First-principles data

PBE+D3 gives rhombohedral perovskite lanthanum aluminate a formation energy of -3.39 eV per atom. In the lab, LaAlO3 (R-3c) shows a formation enthalpy of -1801.6 kJ/mol (perovskite, 298 K).

r2SCAN gives Ra2LaHg2Zn (P4/mmm) a volume of 34.8 Å³ per atom.